{"compound": "CaPtTeO6", "space_group": "No. 149", "method": "r²SCAN+rVV10", "net magnetization [μB per atom]": 0.00}
{"compound": "PBr2Cl", "space_group": "No. 2", "method": "r²SCAN+rVV10", "net magnetization [μB per atom]": 0.00}
{"compound": "Sc3CdO", "space_group": "No. 221", "method": "DFT (r2SCAN)", "net magnetization [μB per atom]": 0.00}
{"compound": "LiAg3Te2", "space_group": "Pc", "method": "DFT (r2SCAN)", "net magnetization [μB per atom]": 0.00}
{"compound": "KVWO6", "space_group": "No. 9", "method": "DFT (r2SCAN)", "net magnetization [μB per atom]": 0.00}
{"compound": "Hf3PtC", "space_group": "No. 123", "method": "DFT (r2SCAN)", "net magnetization [μB per atom]": 0.00}
{"compound": "HfAg2Cd", "space_group": "No. 225", "method": "DFT (r2SCAN)", "net magnetization [μB per atom]": 0.00}
{"compound": "Na2FeS2", "space_group": "Ibam", "method": "DFT (PBE)", "net magnetization [μB per atom]": 0.00}
{"compound": "CsSmS2", "space_group": "No. 166", "method": "r²SCAN+rVV10", "remark": "4f moments left out", "net magnetization [μB per atom]": 0.00}
{"compound": "ICl (iodine monochloride)", "space_group": "No. 14", "method": "rev-vdW-DF2", "net magnetization [μB per atom]": 0.00}
{"compound": "Mn3ClF", "space_group": "P3m1", "method": "DFT (r2SCAN)", "remark": "the magnetic order is undecided", "net magnetization [μB per atom]": 0.99}
{"compound": "Lu3GaZr2F20", "space_group": "P1", "method": "DFT (r2SCAN)", "net magnetization [μB per atom]": 0.00}
{"compound": "BaCu4Se3", "space_group": "No. 63", "method": "DFT (PBEsol)", "net magnetization [μB per atom]": 0.00}
{"compound": "(C4H8O2)(Br2)", "space_group": "No. 12", "method": "DFT (r2SCAN)", "net magnetization [μB per atom]": 0.00}
{"compound": "MnAl2Te4", "space_group": "I-42m", "method": "DFT (r2SCAN)", "net magnetization [μB per atom]": 0.00}
{"compound": "ScTiGe", "space_group": "No. 129", "method": "DFT (PBEsol)", "net magnetization [μB per atom]": 0.00}
{"compound": "CdV2O5", "space_group": "No. 59", "method": "r²SCAN+rVV10", "net magnetization [μB per atom]": 0.00}
{"compound": "Ca7LaRu", "space_group": "No. 63", "method": "DFT (r2SCAN)", "net magnetization [μB per atom]": 0.08}
{"compound": "ReAlSi", "space_group": "I4mm", "method": "DFT (r2SCAN)", "net magnetization [μB per atom]": 0.00}
{"compound": "Ti2VO6", "space_group": "P42/mnm", "method": "DFT (PBE)", "net magnetization [μB per atom]": 0.11}
{"compound": "Ba2CuS2Cl2", "space_group": "No. 139", "method": "r²SCAN+rVV10", "net magnetization [μB per atom]": 0.00}
{"compound": "Ba2FeNbO6 (barium iron niobate)", "space_group": "No. 225", "method": "r²SCAN+U", "net magnetization [μB per atom]": 0.00}
{"compound": "GdMg3Ag4", "space_group": "No. 229", "method": "DFT (r2SCAN)", "net magnetization [μB per atom]": 1.01}
{"compound": "Li2HF", "space_group": "P3m1", "method": "DFT (r2SCAN)", "net magnetization [μB per atom]": 0.00}
{"compound": "Cs4Fe2O3Se2", "space_group": "No. 164", "method": "r²SCAN+rVV10", "net magnetization [μB per atom]": 0.00}
{"compound": "Sr2Ir3Be", "space_group": "No. 194", "method": "DFT (r2SCAN)", "remark": "the magnetic order is undecided", "net magnetization [μB per atom]": 0.08}
{"compound": "Li2CuGe", "space_group": "No. 129", "method": "DFT (r2SCAN)", "net magnetization [μB per atom]": 0.00}
{"compound": "ZrFe4Al8", "space_group": "No. 139", "system": "magnetic ordering: ferromagnetic", "method": "DFT-LDA", "net magnetization [μB per atom]": 0.35}
{"compound": "TlAu2SeBr", "space_group": "P21/m", "method": "r²SCAN+rVV10", "net magnetization [μB per atom]": 0.00}
{"compound": "Cs2ZnSiTe4", "space_group": "No. 5", "method": "DFT (r2SCAN)", "net magnetization [μB per atom]": 0.00}
{"compound": "NaErSe2", "space_group": "No. 227", "method": "DFT (PBE)", "remark": "4f moments left out", "net magnetization [μB per atom]": 0.00}
{"compound": "TaCoGe", "space_group": "No. 216", "method": "DFT (r2SCAN)", "net magnetization [μB per atom]": 0.00}